First-principles data

With PBEsol, we obtain for tetragonal CrW₂ZrN₂ (space group P4mm) a density of states within about 0.2 eV of the Fermi level of 0.363 states/eV per atom.
Calculations on KNiPO4 (space group Pna21) with HSE06 yield an electronic permittivity of 2.58, a refractive index of 1.61, a birefringence of 0.053, a reflectance below the gap of 0.054 and an electronic polarisability of 8.08 Å³ per formula unit.
Calculations on rhombohedral TaLaAs₂ (space group R3̄m) with PBEsol yield a lowest optical phonon at the zone centre (negative if imaginary) of 96.50 cm⁻¹.
Calculations on orthorhombic indium vanadate with r²SCAN yield a mean linear thermal expansion at 300 K in the full quasi-harmonic approximation by r2SCAN of 4.8 10⁻⁶/K and a share of the positive part of the expansion at 300 K that modes with a negative Grüneisen parameter cancel, by r2SCAN of 9 %.